DFT results

According to DFT-r2SCAN, Mn2CrSnS6 in R3 has a unit cell volume (hexagonal axes) of 575.6 Å³ and a number of atoms in the cell of 30.
According to DFT-r2SCAN, AlB2-type scandium diboride in P6/mmm has a unit cell volume of 30.15 Å³, a number of formula units Z of 1 and a volume per atom of 10.05 Å³.
According to SOGGA11-X, AgHg2AlS4 in I-42m has a unit cell volume (16 atoms) of 388.2 Å³ and a volume per atom of 24.26 Å³.
At the DFT-r2SCAN level, Si2GeSn in Fmm2 shows a unit cell volume (16 atoms) of 406.3 Å³ and a volume per atom of 25.39 Å³.
At the r2SCAN+rVV10 level, carbon dioxide in P42/mnm shows a unit cell volume of 80.94 Å³ and a number of formula units Z of 2.
According to r2SCAN+U, FeIn(BO3)2 in R-3 has a unit cell volume (hexagonal axes, 30 atoms) of 292.2 Å³.
According to r2SCAN+rVV10, GdBrF2 in R-3m has a unit cell volume (hexagonal axes, Z = 6) of 432.5 Å³.
According to r2SCAN+rVV10, Y2InBN4 in Cm has a unit cell volume of 279.2 Å³ and a number of atoms in the cell of 16.
At the PET-OMAD-S+D3(BJ) (machine-learned potential) level, AlZn3GaSe6 in R3m shows a unit cell volume (hexagonal axes) of 713.2 Å³ and a number of atoms in the cell of 33.
At the optPBE-vdW level, Rb2Mg2AsSb in P4mm shows a unit cell volume of 191.1 Å³, a number of formula units Z of 1 and a volume per atom of 31.84 Å³.
According to DFT-PBE, VZr2CN2 in I4mm (remark: doubtful) has a unit cell volume (Z = 2) of 137.6 Å³.
At the PET-OMat-S (machine-learned potential) level, TaNb3Mo4 in P2/m shows a unit cell volume of 135.4 Å³, a number of formula units Z of 1 and a volume per atom of 16.92 Å³.
According to DFT-r2SCAN, In3PAs2 in P3m1 has a unit cell volume (6 atoms) of 165.3 Å³.
According to PET-OMat-S (machine-learned potential), ScYAl2O6 in P-3m1 has a unit cell volume of 113.0 Å³ and a number of atoms in the cell of 10.
At the r2SCAN+rVV10 level, Si2O3Cl2 in R-3 shows a unit cell volume (hexagonal axes) of 2398 Å³ and a number of formula units Z of 18.
According to BEEF-vdW, Lu2PdAg in P4/mmm has a unit cell volume of 88.04 Å³, a number of formula units Z of 1 and a volume per atom of 22.01 Å³.
According to DFT-r2SCAN, NaNiPS4 in I4/mcm has a unit cell volume (28 atoms) of 634.2 Å³.
At the PBE+D3(BJ) level, H2TaNbS6 in R3 shows a unit cell volume (hexagonal axes) of 481.9 Å³, a number of formula units Z of 3 and a volume per atom of 16.06 Å³.
According to DFT-PBEsol, MnFeNi2 in Pmmm has a unit cell volume of 43.31 Å³ and a number of atoms in the cell of 4.
According to DFT-r2SCAN, Cr2WNi9 in P-3m1 has a unit cell volume of 135.3 Å³ and a number of atoms in the cell of 12.
At the DFT-HSE06 level, LaLuNb2O8 in I-4 shows a unit cell volume (24 atoms) of 312.0 Å³.
According to DFT-r2SCAN, NiPd15BeBi7 in P1 has a unit cell volume (Z = 1) of 427.7 Å³.
At the PET-MAD-S 1.6 (machine-learned potential) level, LaRu2SiAs in I4mm shows a unit cell volume (10 atoms) of 181.8 Å³.
At the PET-MAD-S 1.6 (machine-learned potential) level, ScMo2Si2 in P4/mbm shows a unit cell volume of 151.9 Å³, a number of formula units Z of 2 and a volume per atom of 15.19 Å³.
At the DFT-HSE06 level, Ag2LaYS4 in I-4m2 shows a unit cell volume (Z = 2) of 381.9 Å³ and a volume per atom of 23.87 Å³.
At the DFT (LDA) level, Rb2GeF2Cl4 in I4/mmm shows a unit cell volume (Z = 2) of 401.0 Å³.
According to rev-vdW-DF2, boron antimonide in P3m1 has a unit cell volume of 73.08 Å³ and a number of formula units Z of 2.
According to RPBE, LaRh in Cmcm has a unit cell volume (Z = 4) of 197.2 Å³.
At the r2SCAN+SOC level, Pb3CGe2 in P3m1 shows a unit cell volume of 163.9 Å³ and a number of formula units Z of 1.
According to DFT-r2SCAN, Mn2Ge in P63/mmc has a unit cell volume (Z = 2) of 88.44 Å³.
At the r2SCAN+rVV10 level, K3Be4(P3O10)(PO4)2 in C2 shows a unit cell volume (Z = 2) of 788.4 Å³.
At the BEEF-vdW level, cadmium indium selenide in I422 shows a unit cell volume of 402.0 Å³, a number of formula units Z of 2 and a volume per atom of 28.72 Å³.